DFT results

## zinc tantalate (ZnTa2O6) (P4_2/mnm), -3% uniaxial strain along [001]
DFT-PBEsol results
lowest zone-center optical phonon frequency (negative if imaginary): 32.58 1/cm
mean electronic dielectric constant ε∞: 5.606
orientationally averaged refractive index in the long-wavelength limit: 2.368
birefringence (ne − no): 0.058

## NbW2AlN4 (P3m1)
PET-OMat-S (machine-learned potential) results
lowest zone-center optical phonon frequency (negative if imaginary): 42.09 1/cm

## Rb2CaZnF6 (Fm-3m)
SevenNet-l3i5+D3(BJ) (machine-learned potential) results
lowest zone-center optical phonon frequency (negative if imaginary): 57.81 1/cm

## Ta2NbAsP2 (Amm2)
PET-OMAD-S (machine-learned potential) results
lowest zone-center optical phonon frequency (negative if imaginary): 126.4 1/cm

## CsAgS3 (C2/c)
PET-OMat-S (machine-learned potential) results
lowest zone-center optical phonon frequency (negative if imaginary): 31.34 1/cm

## CdMoN2 (P6_3/mmc)
DFT-r2SCAN results
lowest zone-center optical phonon frequency (negative if imaginary): 55.17 1/cm

## RbBa2TaO5 (Immm)
DFT-r2SCAN results
lowest zone-center optical phonon frequency (negative if imaginary): 58.29 1/cm
average lattice thermal conductivity at room temperature: 3.697 W m⁻¹ K⁻¹
lattice thermal conductivity (κxx + κyy + κzz)/3 at room temperature with one isotope per element: 3.709 W m⁻¹ K⁻¹

## InGaZnO4 (R3m), -0.75% uniaxial strain along [1-100]
DFT-PBEsol results
lowest zone-center optical phonon frequency (negative if imaginary): 86.03 1/cm